Formula & Symmetry & lab value & Functional & Result \\
\hline
Ca4Al6O12(SO4) & I-4 & - & r2SCAN & Raman shift of the strongest line 1005 cm^-1; percentage contribution of the strongest mode to the total integrated Raman intensity 30; absolute Raman efficiency of the dominant peak 19 ×10⁻⁹ per cm per sr; differential Raman cross section per unit volume summed over all lines 62 ×10⁻⁹ per cm per sr; average electronic dielectric constant 2.47 \\
Al₂Cu₂Te₃S & C2, no. 5 & - & r2SCAN+rVV10 and r2SCAN & Raman shift of the strongest line 226 cm^-1; percentage contribution of the strongest mode to the total integrated Raman intensity 37; absolute Raman efficiency of the dominant peak 2100 ×10⁻⁹ per cm per sr; differential Raman cross section per unit volume summed over all lines 5700 ×10⁻⁹ per cm per sr; average electronic dielectric constant 8.09 \\
Na3ReO5 & P3121 & - & r2SCAN & Raman shift of the strongest line 893 cm^-1; percentage contribution of the strongest mode to the total integrated Raman intensity 35; absolute Raman efficiency of the dominant peak 210 ×10⁻⁹ per cm per sr; differential Raman cross section per unit volume summed over all lines 600 ×10⁻⁹ per cm per sr; average electronic dielectric constant 3.00 \\
ZnF₂ & Pbcn, no. 60 & - & r2SCAN & Raman shift of the strongest line 239 cm^-1; percentage contribution of the strongest mode to the total integrated Raman intensity 26; absolute Raman efficiency of the dominant peak 5.0 ×10⁻⁹ per cm per sr; differential Raman cross section per unit volume summed over all lines 19 ×10⁻⁹ per cm per sr; average electronic dielectric constant 2.44 \\
NbO2F & Cc & - & r2SCAN & Raman shift of the strongest line 200 cm^-1; percentage contribution of the strongest mode to the total integrated Raman intensity 25; absolute Raman efficiency of the dominant peak 2300 ×10⁻⁹ per cm per sr; differential Raman cross section per unit volume summed over all lines 9100 ×10⁻⁹ per cm per sr; average electronic dielectric constant 4.26 \\
Mg2HgSe3 & Cc & - & r2SCAN+rVV10 and r2SCAN & Raman shift of the strongest line 53 cm^-1; percentage contribution of the strongest mode to the total integrated Raman intensity 33; absolute Raman efficiency of the dominant peak 500 ×10⁻⁹ per cm per sr; differential Raman cross section per unit volume summed over all lines 1500 ×10⁻⁹ per cm per sr; average electronic dielectric constant 5.60 \\
PbSnTe2 & R3m & Pb0.50Sn0.50Te (alloy, NaCl type, Fm-3m): electronic permittivity 39.3 (4.5e+20 carriers per cm³, 300 K, p-type, Drude fit, infrared reflectivity) & r2SCAN+rVV10 and r2SCAN & Raman shift of the strongest line 72 cm^-1; percentage contribution of the strongest mode to the total integrated Raman intensity 28; absolute Raman efficiency of the dominant peak 110000 ×10⁻⁹ per cm per sr; differential Raman cross section per unit volume summed over all lines 400000 ×10⁻⁹ per cm per sr; average electronic dielectric constant 19.91 \\
ordered Mg₀.₈Zn₀.₂Se & R3m, no. 160 & - & r2SCAN+rVV10 and r2SCAN & Raman shift of the strongest line 55 cm^-1; percentage contribution of the strongest mode to the total integrated Raman intensity 32; absolute Raman efficiency of the dominant peak 23 ×10⁻⁹ per cm per sr; differential Raman cross section per unit volume summed over all lines 70 ×10⁻⁹ per cm per sr; average electronic dielectric constant 4.64 \\
WMoSe3S & P-6m2 & - & r2SCAN+rVV10 and r2SCAN & Raman shift of the strongest line 246 cm^-1; percentage contribution of the strongest mode to the total integrated Raman intensity 29; absolute Raman efficiency of the dominant peak 1500 ×10⁻⁹ per cm per sr; differential Raman cross section per unit volume summed over all lines 5000 ×10⁻⁹ per cm per sr; average electronic dielectric constant 12.07 \\
Pb₃GeO₅ & P2₁, no. 4 & - & r2SCAN & Raman shift of the strongest line 144 cm^-1; percentage contribution of the strongest mode to the total integrated Raman intensity 28; absolute Raman efficiency of the dominant peak 490 ×10⁻⁹ per cm per sr; differential Raman cross section per unit volume summed over all lines 1800 ×10⁻⁹ per cm per sr; average electronic dielectric constant 5.01 \\
hexagonal FeGe & - & - & r2SCAN & Raman shift of the strongest line 170 cm^-1 \\